At the r2SCAN meta-GGA level, MnB4 (manganese tetraboride) (No. 58) shows a heat capacity at constant volume (50 K) of 1.0 J/(mol K), a heat capacity at constant volume (100 K) of 10.0 J/(mol K), a heat capacity at constant volume (200 K) of 41.5 J/(mol K), a heat capacity at constant volume (298 K) of 69.0 J/(mol K), a heat capacity at constant volume (600 K) of 105.0 J/(mol K) and a heat capacity at constant volume (1000 K) of 117.0 J/(mol K).

According to r2SCAN meta-GGA, SrLa2ZrO6 (R3) has a heat capacity at constant volume (50 K) of 41 J/(mol K), a heat capacity at constant volume (100 K) of 101 J/(mol K), a heat capacity at constant volume (200 K) of 176 J/(mol K), a heat capacity at constant volume (298 K) of 209 J/(mol K), a heat capacity at constant volume (600 K) of 238 J/(mol K) and a heat capacity at constant volume (1000 K) of 245 J/(mol K).

According to r2SCAN meta-GGA, NbNiP (No. 62) has a heat capacity at constant volume (50 K) of 9.9 J/(mol K), a heat capacity at constant volume (100 K) of 33.6 J/(mol K), a heat capacity at constant volume (200 K) of 57.9 J/(mol K), a heat capacity at constant volume (298 K) of 66.3 J/(mol K), a heat capacity at constant volume (600 K) of 72.6 J/(mol K) and a heat capacity at constant volume (1000 K) of 74.1 J/(mol K).

According to r2SCAN meta-GGA, LaSc3(BO3)4 (C2/c) has a heat capacity at constant volume (50 K) of 40 J/(mol K), a heat capacity at constant volume (100 K) of 122 J/(mol K), a heat capacity at constant volume (200 K) of 246 J/(mol K), a heat capacity at constant volume (298 K) of 318 J/(mol K), a heat capacity at constant volume (600 K) of 424 J/(mol K) and a heat capacity at constant volume (1000 K) of 466 J/(mol K).

At the r2SCAN meta-GGA level, CoCr2Se4 (No. 12) shows a heat capacity at constant volume (50 K) of 45.5 J/(mol K), a heat capacity at constant volume (100 K) of 108.5 J/(mol K), a heat capacity at constant volume (200 K) of 152.6 J/(mol K), a heat capacity at constant volume (298 K) of 163.8 J/(mol K), a heat capacity at constant volume (600 K) of 172.2 J/(mol K) and a heat capacity at constant volume (1000 K) of 173.6 J/(mol K).

At the r2SCAN+rVV10 level, CoCrS2 (P-4m2) shows a heat capacity at constant volume (50 K) of 16.8 J/(mol K), a heat capacity at constant volume (100 K) of 44.4 J/(mol K), a heat capacity at constant volume (200 K) of 76.8 J/(mol K), a heat capacity at constant volume (298 K) of 88.0 J/(mol K), a heat capacity at constant volume (600 K) of 96.8 J/(mol K) and a heat capacity at constant volume (1000 K) of 98.8 J/(mol K).

According to r2SCAN meta-GGA, YIrSi (Pnma) has a heat capacity at constant volume (50 K) of 20.1 J/(mol K), a heat capacity at constant volume (100 K) of 43.5 J/(mol K), a heat capacity at constant volume (200 K) of 62.7 J/(mol K), a heat capacity at constant volume (298 K) of 68.7 J/(mol K), a heat capacity at constant volume (600 K) of 73.2 J/(mol K) and a heat capacity at constant volume (1000 K) of 74.1 J/(mol K).

At the r2SCAN meta-GGA level, C54-titanium disilicide (TiSi2) shows a heat capacity at constant volume (50 K) of 4.2 J/(mol K), a heat capacity at constant volume (100 K) of 24.9 J/(mol K), a heat capacity at constant volume (200 K) of 53.4 J/(mol K), a heat capacity at constant volume (298 K) of 63.9 J/(mol K), a heat capacity at constant volume (600 K) of 72.0 J/(mol K) and a heat capacity at constant volume (1000 K) of 73.8 J/(mol K). Measurements on it find a heat capacity of 65.49 J/(mol K) (298 K).

According to r2SCAN meta-GGA, Li5ReO6 (No. 12) has a heat capacity at constant volume (50 K) of 17 J/(mol K), a heat capacity at constant volume (100 K) of 65 J/(mol K), a heat capacity at constant volume (200 K) of 164 J/(mol K), a heat capacity at constant volume (298 K) of 220 J/(mol K), a heat capacity at constant volume (600 K) of 275 J/(mol K) and a heat capacity at constant volume (1000 K) of 290 J/(mol K).

At the r2SCAN+rVV10 level, AgInSeS (No. 9) shows a heat capacity at constant volume (50 K) of 41.6 J/(mol K), a heat capacity at constant volume (100 K) of 67.6 J/(mol K), a heat capacity at constant volume (200 K) of 88.4 J/(mol K), a heat capacity at constant volume (298 K) of 94.0 J/(mol K), a heat capacity at constant volume (600 K) of 98.4 J/(mol K) and a heat capacity at constant volume (1000 K) of 99.2 J/(mol K).

At the r2SCAN meta-GGA level, YP3O9 (Cc) shows a heat capacity at constant volume (50 K) of 39 J/(mol K), a heat capacity at constant volume (100 K) of 88 J/(mol K), a heat capacity at constant volume (200 K) of 159 J/(mol K), a heat capacity at constant volume (298 K) of 204 J/(mol K), a heat capacity at constant volume (600 K) of 274 J/(mol K) and a heat capacity at constant volume (1000 K) of 303 J/(mol K).

At the r2SCAN+rVV10 level, Ag2HgSiTe4 (No. 121) shows a heat capacity at constant volume (50 K) of 104.0 J/(mol K), a heat capacity at constant volume (100 K) of 152.8 J/(mol K), a heat capacity at constant volume (200 K) of 183.2 J/(mol K), a heat capacity at constant volume (298 K) of 191.2 J/(mol K), a heat capacity at constant volume (600 K) of 197.6 J/(mol K) and a heat capacity at constant volume (1000 K) of 198.4 J/(mol K).